1. LiIrTl2H6 (P-3m1): r2SCAN shifted to the HSE06 gap calculated absorption threshold measured from the band-gap energy 0.75 eV, E_onset (direct absorption, α = 10/μm) 3.54 eV, α at 589 nm (direct transitions only) 0.00 per μm, ideal PCE at 0.5 μm absorber thickness (direct transitions only) 2.0 %